Computed values

- PbFCl-type yttrium fluorosulfide: r²SCAN cell volume V (6 atoms) 97.32 Å³
- HfSn2GeO8 in Immm: PBEsol cell volume V 278.2 Å³, number of atoms in the cell 24, volume per atom 11.59 Å³
- barium tin sulfide Ba2SnS4 in Ama2: HISS cell volume V (Z = 4) 851.0 Å³, volume per atom 30.39 Å³
- beryllium gallium aluminum telluride BeGaAlTe4 in I-4: PBEsol unit-cell volume 391.5 Å³, number of atoms in the cell 14
- ZnHg2SSe2 in Cmc21: MACE-MPA-0 (machine-learned potential) unit cell volume 645.7 Å³, number of atoms in the cell 24
- cobalt nickel palladium silicide Co2NiPd2Si10 in Immm: PET-OMat-S (machine-learned potential) unit cell volume (Z = 2) 424.1 Å³
- Pt-Ni-Cu compound PtNiCu2 in P4/mmm: PBEsol unit-cell volume 48.34 Å³, number of formula units Z 1, volume per atom 12.09 Å³
- Ni-In-Ga compound Ni2InGa2 in P-3m1: r²SCAN unit cell volume 148.9 Å³, number of formula units Z 2
- W-Mn-Cr compound W2MnCr3 in Amm2: r²SCAN cell volume 153.9 Å³, number of atoms in the cell 12
- lanthanum silver antimonide LaAg3Sb2 in P-3m1: r²SCAN unit cell volume 143.3 Å³, number of atoms in the cell 6, volume per atom 23.88 Å³
- Mo-Ga-Al compound MoGaAl in Cmcm: HSE06 volume of the unit cell 178.9 Å³, number of formula units Z 4
- thallium terbium telluride Tl4TbTe5 in R-3m: r²SCAN conventional cell volume (hexagonal axes) 1023 Å³, number of atoms in the cell 30
- rock-salt ZrC in Fm-3m: RPBE volume of the unit cell 105.6 Å³, number of formula units Z 4
- GeSe2 in P3221: PBE+D3(BJ) conventional cell volume 235.0 Å³, number of atoms in the cell 9
- cesium barium zinc selenide Cs2BaZn2Se4 in C2/m: SevenNet-0+D3(BJ) (machine-learned potential) unit cell volume 582.4 Å³, number of formula units Z 2
- tetragonal lanthanum dicarbide: PBE+D3 unit cell volume (6 atoms) 100.1 Å³
- palladium germanide Pd25Ge9 in P-3: r²SCAN cell volume V (Z = 1) 505.6 Å³
- nickel copper antimonide NiCu8Sb3 in I-4m2: PBEsol unit cell volume 335.5 Å³, number of atoms in the cell 24
- gallium indium nitride GaIn4N5 in Imm2: r²SCAN cell volume V (20 atoms) 293.6 Å³
- Pd-Au-Zn compound PdAuZn10 in C2/m: LDA volume of the conventional unit cell (24 atoms) 317.7 Å³
- L10 CoNi in P4/mmm: EAM (force field) unit cell volume 23.96 Å³, number of atoms in the cell 2
- C11H8N2 in Fdd2: r2SCAN+rVV10 volume of the conventional unit cell (Z = 8) 1638 Å³
- Pd-Cu-Al compound Pd4CuAl3 in P4/mmm: PBEsol conventional cell volume (8 atoms) 110.0 Å³
- Y3GeC in Pnma: r²SCAN unit cell volume 447.2 Å³, number of atoms in the cell 20